DFT results

ordered MgS$_{0.5}$Se$_{0.5}$ (#166) / WC / unit cell volume (hexagonal axes) 226.2 Å³ / number of atoms in the cell 12 / volume per atom 18.85 Å³